NaGdSe2 [R-3m] by MVS (remark: other calculations of this phase find no net moment) → net moment per formula unit 7.0 μB
Gd4VO4Se4 [C2/m] by r2SCAN (remark: the magnetic order is undecided) → total spin moment per formula unit 1.00 μB
V2O5 [Fdd2] by r2SCAN+rVV10 → net magnetic moment per formula unit 0.00 μB
Fe4 Ni1 Pt4 [I4/mmm] by r2SCAN-L → net moment per formula unit 13.70 μB